Compound  Space group  Case  Functional  Remark  Result
SrV2O6 (strontium metavanadate)  Pnma, #62  mobile holes (h⁺)  HSE06 + spin-orbit coupling  The holes are so heavy that they may hop rather than move in bands, which the calculation assumes  Seebeck coefficient at 300 K (doping 1e+18 per cm³) 762 μV/K; Seebeck coefficient at 300 K (doping 1e+19 per cm³) 564 μV/K; Seebeck coefficient at 300 K (doping 1e+20 per cm³) 367 μV/K; Seebeck coefficient at 300 K (doping 1e+21 per cm³) 181 μV/K
rocksalt lutetium bismuthide  Fm-3m, #225  mobile holes (h⁺)  r2SCAN + spin-orbit coupling  The undoped crystal's own electrons and holes change the coefficient by 10 μV/K or more up to 10²¹ per cm³ at 300 K, up to 10²¹ at 600 K and up to 10²¹ at 900 K, and the second set's often at heavier doping and lower temperature too. Those values, of which some even have their sign reversed, hang on the overlap, and on giving electrons and holes the same relaxation time. r2SCAN can close a real gap. HSE06 gives these bands no gap  Seebeck coefficient at 300 K (doping 1e+18 per cm³) -6 μV/K; Seebeck coefficient at 300 K (doping 1e+19 per cm³) -6 μV/K; Seebeck coefficient at 300 K (doping 1e+20 per cm³) -6 μV/K; Seebeck coefficient at 300 K (doping 1e+21 per cm³) -2 μV/K
Mg3Se2S  Immm, #71  free carriers (electrons)  HSE06 + spin-orbit coupling  -  Seebeck coefficient at 300 K (doping 1e+18 per cm³) -437 μV/K; Seebeck coefficient at 300 K (doping 1e+19 per cm³) -244 μV/K; Seebeck coefficient at 300 K (doping 1e+20 per cm³) -87 μV/K; Seebeck coefficient at 300 K (doping 1e+21 per cm³) -21 μV/K
InSbS  Cm, #8  free carriers (electrons)  r2SCAN + spin-orbit coupling  The undoped crystal's own electrons and holes change the coefficient by 10 μV/K or more up to 10¹⁸ per cm³ at 900 K, and the second set's often at heavier doping and lower temperature too. Those values hang on the gap, and on giving electrons and holes the same relaxation time. r2SCAN usually makes a gap too narrow. HSE06 gives these bands a gap of 1.22 eV  Seebeck coefficient at 300 K (doping 1e+18 per cm³) -342 μV/K; Seebeck coefficient at 300 K (doping 1e+19 per cm³) -172 μV/K; Seebeck coefficient at 300 K (doping 1e+20 per cm³) -71 μV/K; Seebeck coefficient at 300 K (doping 1e+21 per cm³) -37 μV/K
ZrNiGe  Pnma, #62  mobile holes (h⁺)  r2SCAN + spin-orbit coupling  The undoped crystal's own electrons and holes change the coefficient by 10 μV/K or more up to 10²¹ per cm³ at 300 K, up to 10²¹ at 600 K and up to 10²¹ at 900 K, and the second set's often at heavier doping and lower temperature too. Those values, of which some even have their sign reversed, hang on the overlap, and on giving electrons and holes the same relaxation time. HSE06 gives these bands no gap  Seebeck coefficient at 300 K (doping 1e+18 per cm³) -42 μV/K; Seebeck coefficient at 300 K (doping 1e+19 per cm³) -41 μV/K; Seebeck coefficient at 300 K (doping 1e+20 per cm³) -35 μV/K; Seebeck coefficient at 300 K (doping 1e+21 per cm³) 29 μV/K
CsCl-type RhGa  -  free carriers (electrons)  r2SCAN + spin-orbit coupling  The undoped crystal's own electrons and holes change the coefficient by 10 μV/K or more up to 10²¹ per cm³ at 300 K, up to 10²¹ at 600 K and up to 10²¹ at 900 K, and the second set's often at heavier doping and lower temperature too. Those values hang on the overlap, and on giving electrons and holes the same relaxation time. HSE06 gives these bands no gap  Seebeck coefficient at 300 K (doping 1e+18 per cm³) -4 μV/K; Seebeck coefficient at 300 K (doping 1e+19 per cm³) -4 μV/K; Seebeck coefficient at 300 K (doping 1e+20 per cm³) -4 μV/K; Seebeck coefficient at 300 K (doping 1e+21 per cm³) -5 μV/K
Cs2Te5  Cmcm, #63  mobile holes (h⁺)  HSE06 + spin-orbit coupling  -  Seebeck coefficient at 300 K (doping 1e+18 per cm³) 412 μV/K; Seebeck coefficient at 300 K (doping 1e+19 per cm³) 220 μV/K; Seebeck coefficient at 300 K (doping 1e+20 per cm³) 74 μV/K; Seebeck coefficient at 300 K (doping 1e+21 per cm³) 50 μV/K
CdC10N2H8I2  Cmmm, #65  mobile holes (h⁺)  r2SCAN + spin-orbit coupling  -  Seebeck coefficient at 300 K (doping 1e+18 per cm³) 607 μV/K; Seebeck coefficient at 300 K (doping 1e+19 per cm³) 409 μV/K; Seebeck coefficient at 300 K (doping 1e+20 per cm³) 213 μV/K; Seebeck coefficient at 300 K (doping 1e+21 per cm³) 17 μV/K
La3BiO7  Cmcm, #63  mobile holes (h⁺)  HSE06 + spin-orbit coupling  -  Seebeck coefficient at 300 K (doping 1e+18 per cm³) 634 μV/K; Seebeck coefficient at 300 K (doping 1e+19 per cm³) 436 μV/K; Seebeck coefficient at 300 K (doping 1e+20 per cm³) 244 μV/K; Seebeck coefficient at 300 K (doping 1e+21 per cm³) 92 μV/K
BaP10  Cmc2_1, #36  free carriers (electrons)  r2SCAN + spin-orbit coupling  -  Seebeck coefficient at 300 K (doping 1e+18 per cm³) -649 μV/K; Seebeck coefficient at 300 K (doping 1e+19 per cm³) -451 μV/K; Seebeck coefficient at 300 K (doping 1e+20 per cm³) -258 μV/K; Seebeck coefficient at 300 K (doping 1e+21 per cm³) -89 μV/K
Y(NH3)(BH4)3 (monoammine yttrium borohydride)  Cmc2_1, #36  mobile holes (h⁺)  HSE06 + spin-orbit coupling  -  Seebeck coefficient at 300 K (doping 1e+18 per cm³) 658 μV/K; Seebeck coefficient at 300 K (doping 1e+19 per cm³) 460 μV/K; Seebeck coefficient at 300 K (doping 1e+20 per cm³) 265 μV/K; Seebeck coefficient at 300 K (doping 1e+21 per cm³) 97 μV/K
BaZnSiO4  P63  electrons  r2SCAN + spin-orbit coupling  -  Seebeck coefficient at 300 K (doping 1e+18 per cm³) -387 μV/K; Seebeck coefficient at 300 K (doping 1e+19 per cm³) -201 μV/K; Seebeck coefficient at 300 K (doping 1e+20 per cm³) -70 μV/K
Ba3GeS5  Pnma, #62  free carriers (electrons)  r2SCAN + spin-orbit coupling  -  Seebeck coefficient at 300 K (doping 1e+18 per cm³) -542 μV/K; Seebeck coefficient at 300 K (doping 1e+19 per cm³) -346 μV/K; Seebeck coefficient at 300 K (doping 1e+20 per cm³) -166 μV/K; Seebeck coefficient at 300 K (doping 1e+21 per cm³) -38 μV/K
CuScAs2O7  C2, #5  mobile holes (h⁺)  r2SCAN + spin-orbit coupling  The undoped crystal's own electrons and holes change the coefficient by 10 μV/K or more up to 10¹⁹ per cm³ at 600 K and up to 10²⁰ at 900 K, and the second set's often at heavier doping and lower temperature too. Those values, of which some even have their sign reversed, hang on the gap, and on giving electrons and holes the same relaxation time. r2SCAN usually makes a gap too narrow. HSE06 gives these bands a gap of 2.11 eV; The holes are so heavy that they may hop rather than move in bands, which the calculation assumes  Seebeck coefficient at 300 K (doping 1e+18 per cm³) 760 μV/K; Seebeck coefficient at 300 K (doping 1e+19 per cm³) 562 μV/K; Seebeck coefficient at 300 K (doping 1e+20 per cm³) 364 μV/K; Seebeck coefficient at 300 K (doping 1e+21 per cm³) 167 μV/K
Sc2Mo3Si4  Pnma, #62  mobile holes (h⁺)  r2SCAN + spin-orbit coupling  The undoped crystal's own electrons and holes change the coefficient by 10 μV/K or more up to 10²¹ per cm³ at 300 K, up to 10²¹ at 600 K and up to 10²¹ at 900 K, and the second set's often at heavier doping and lower temperature too. Those values, of which some even have their sign reversed, hang on the overlap, and on giving electrons and holes the same relaxation time. HSE06 gives these bands no gap  Seebeck coefficient at 300 K (doping 1e+18 per cm³) 10 μV/K; Seebeck coefficient at 300 K (doping 1e+19 per cm³) 11 μV/K; Seebeck coefficient at 300 K (doping 1e+20 per cm³) 23 μV/K; Seebeck coefficient at 300 K (doping 1e+21 per cm³) 64 μV/K
ordered GaAs0.25P0.75  P-43m, #215  free carriers (electrons)  HSE06 + spin-orbit coupling  -  Seebeck coefficient at 300 K (doping 1e+18 per cm³) -348 μV/K; Seebeck coefficient at 300 K (doping 1e+19 per cm³) -167 μV/K; Seebeck coefficient at 300 K (doping 1e+20 per cm³) -68 μV/K; Seebeck coefficient at 300 K (doping 1e+21 per cm³) -60 μV/K
CaBe2P2  P-3m1  holes  HSE06 + spin-orbit coupling  -  Seebeck coefficient at 300 K (doping 1e+18 per cm³) 425 μV/K; Seebeck coefficient at 300 K (doping 1e+19 per cm³) 240 μV/K; Seebeck coefficient at 300 K (doping 1e+20 per cm³) 91 μV/K; Seebeck coefficient at 300 K (doping 1e+21 per cm³) 27 μV/K
KLiYF5 (KLYF)  P2_1/c, #14  mobile holes (h⁺)  HSE06 + spin-orbit coupling  The holes are so heavy that they may hop rather than move in bands, which the calculation assumes  Seebeck coefficient at 300 K (doping 1e+18 per cm³) 781 μV/K; Seebeck coefficient at 300 K (doping 1e+19 per cm³) 583 μV/K; Seebeck coefficient at 300 K (doping 1e+20 per cm³) 384 μV/K; Seebeck coefficient at 300 K (doping 1e+21 per cm³) 183 μV/K
CdGaSbTe  R3m, #160  free carriers (electrons)  HSE06 + spin-orbit coupling  -  Seebeck coefficient at 300 K (doping 1e+18 per cm³) -127 μV/K; Seebeck coefficient at 300 K (doping 1e+19 per cm³) -44 μV/K
Ba3TeS2  P-3m1  holes  r2SCAN + spin-orbit coupling  -  Seebeck coefficient at 300 K (doping 1e+18 per cm³) 481 μV/K; Seebeck coefficient at 300 K (doping 1e+19 per cm³) 288 μV/K; Seebeck coefficient at 300 K (doping 1e+20 per cm³) 121 μV/K; Seebeck coefficient at 300 K (doping 1e+21 per cm³) 30 μV/K
Zn(NO3)2 (zinc(II) nitrate)  R-3, #148  mobile holes (h⁺)  r2SCAN + spin-orbit coupling  The holes are so heavy that they may hop rather than move in bands, which the calculation assumes  Seebeck coefficient at 300 K (doping 1e+18 per cm³) 762 μV/K; Seebeck coefficient at 300 K (doping 1e+19 per cm³) 564 μV/K; Seebeck coefficient at 300 K (doping 1e+20 per cm³) 367 μV/K; Seebeck coefficient at 300 K (doping 1e+21 per cm³) 180 μV/K
GeSi7O16  P3121  holes  HSE06 + spin-orbit coupling  The holes are so heavy that they may hop rather than move in bands, which the calculation assumes  Seebeck coefficient at 300 K (doping 1e+18 per cm³) 745 μV/K; Seebeck coefficient at 300 K (doping 1e+19 per cm³) 547 μV/K; Seebeck coefficient at 300 K (doping 1e+20 per cm³) 350 μV/K; Seebeck coefficient at 300 K (doping 1e+21 per cm³) 166 μV/K
PtSi3P2  P1, #1  mobile holes (h⁺)  r2SCAN + spin-orbit coupling  The undoped crystal's own electrons and holes change the coefficient by 10 μV/K or more up to 10¹⁹ per cm³ at 900 K, and the second set's often at heavier doping and lower temperature too. Those values hang on the gap, and on giving electrons and holes the same relaxation time. r2SCAN usually makes a gap too narrow. HSE06 gives these bands a gap of 1.00 eV  Seebeck coefficient at 300 K (doping 1e+18 per cm³) 440 μV/K; Seebeck coefficient at 300 K (doping 1e+19 per cm³) 255 μV/K; Seebeck coefficient at 300 K (doping 1e+20 per cm³) 122 μV/K; Seebeck coefficient at 300 K (doping 1e+21 per cm³) 42 μV/K
AgHg2GaS4  I-42m, #121  free carriers (electrons)  r2SCAN + spin-orbit coupling  The undoped crystal's own electrons and holes change the coefficient by 10 μV/K or more up to 10¹⁸ per cm³ at 900 K, and the second set's often at heavier doping and lower temperature too. Those values hang on the gap, and on giving electrons and holes the same relaxation time. r2SCAN usually makes a gap too narrow. HSE06 gives these bands a gap of 1.20 eV  Seebeck coefficient at 300 K (doping 1e+18 per cm³) -196 μV/K; Seebeck coefficient at 300 K (doping 1e+19 per cm³) -66 μV/K
rock-salt ScP  Fm-3m  electrons  HSE06 + spin-orbit coupling  -  Seebeck coefficient at 300 K (doping 1e+18 per cm³) -5 μV/K; Seebeck coefficient at 300 K (doping 1e+19 per cm³) -5 μV/K; Seebeck coefficient at 300 K (doping 1e+20 per cm³) -5 μV/K; Seebeck coefficient at 300 K (doping 1e+21 per cm³) -8 μV/K
ordered BaSe0.2S0.8  Immm, #71  mobile holes (h⁺)  HSE06 + spin-orbit coupling  -  Seebeck coefficient at 300 K (doping 1e+18 per cm³) 594 μV/K; Seebeck coefficient at 300 K (doping 1e+19 per cm³) 399 μV/K; Seebeck coefficient at 300 K (doping 1e+20 per cm³) 220 μV/K; Seebeck coefficient at 300 K (doping 1e+21 per cm³) 73 μV/K
NaCl-type zinc(II) selenide  -  mobile holes (h⁺)  HSE06 + spin-orbit coupling  -  Seebeck coefficient at 300 K (doping 1e+18 per cm³) 47 μV/K; Seebeck coefficient at 300 K (doping 1e+19 per cm³) 48 μV/K; Seebeck coefficient at 300 K (doping 1e+20 per cm³) 62 μV/K; Seebeck coefficient at 300 K (doping 1e+21 per cm³) 81 μV/K
HgVO3  P-1, #2  free carriers (electrons)  r2SCAN + spin-orbit coupling  -  Seebeck coefficient at 300 K (doping 1e+18 per cm³) -632 μV/K; Seebeck coefficient at 300 K (doping 1e+19 per cm³) -435 μV/K; Seebeck coefficient at 300 K (doping 1e+20 per cm³) -242 μV/K; Seebeck coefficient at 300 K (doping 1e+21 per cm³) -87 μV/K
α-Ga4GeO8  -  free carriers (electrons)  HSE06 + spin-orbit coupling  -  Seebeck coefficient at 300 K (doping 1e+18 per cm³) -336 μV/K; Seebeck coefficient at 300 K (doping 1e+19 per cm³) -153 μV/K; Seebeck coefficient at 300 K (doping 1e+20 per cm³) -42 μV/K
Sb2S3 (antimony(III) sulfide)  P2_1/c, #14  free carriers (electrons)  HSE06 + spin-orbit coupling  -  Seebeck coefficient at 300 K (doping 1e+18 per cm³) -473 μV/K; Seebeck coefficient at 300 K (doping 1e+19 per cm³) -280 μV/K; Seebeck coefficient at 300 K (doping 1e+20 per cm³) -118 μV/K; Seebeck coefficient at 300 K (doping 1e+21 per cm³) -52 μV/K
scheelite-type AgTcO4  I41/a  holes  HSE06 + spin-orbit coupling  -  Seebeck coefficient at 300 K (doping 1e+18 per cm³) 771 μV/K; Seebeck coefficient at 300 K (doping 1e+19 per cm³) 572 μV/K; Seebeck coefficient at 300 K (doping 1e+20 per cm³) 375 μV/K; Seebeck coefficient at 300 K (doping 1e+21 per cm³) 181 μV/K
Ca3SnF2  Cmcm  holes  HSE06 + spin-orbit coupling  -  Seebeck coefficient at 300 K (doping 1e+18 per cm³) 582 μV/K; Seebeck coefficient at 300 K (doping 1e+19 per cm³) 385 μV/K; Seebeck coefficient at 300 K (doping 1e+20 per cm³) 201 μV/K; Seebeck coefficient at 300 K (doping 1e+21 per cm³) 53 μV/K